Computed values

* MgZnSn2O6 (space group R3): BEEF-vdW atomic volume 11.9 A^3/atom
* ScNb2B6 (space group P6/mmm): HSEsol incompressibility 285 GPa
* Ba3C6NF2 (space group R3m): r2SCAN meta-GGA E_f -1.21 eV per atom
* NaMnSi2O6 pyroxene: r2SCAN + SOC magnetocrystalline anisotropy constant 1.13 MJ/m³, magnetocrystalline anisotropy (MCA) 0.75 meV per magnetic atom, μ₀H_a 6.5 T, magnetic hardness parameter √(K/(μ₀M_s²)) 2.72, upper limit of the energy product 38 kJ/m³, μ₀M_spin 0.44 T